crystal	space group	theory	reflectance at 450 nm [%]	reflectance at 550 nm [%]	reflectance at 633 nm [%]	reflectance at 650 nm [%]
hexagonal Sc5Ni3	P6_3/mcm, No. 193	r2SCAN	55	55	49	49
rhombohedral La6CoRh2Ir	R3, No. 146	r2SCAN	50	50	51	52